Computed values

cubic MoWKO6 [No. 216] was studied in DFT (PBE), where its volume of the unit cell equals 469.4 Å³, its number of formula units Z equals 4 and its volume per atom equals 13.04 Å³.
monoclinic HgCu2GeS3Te [No. 8] was studied in HSE12s, where its volume of the unit cell (16 atoms) equals 356.1 Å³.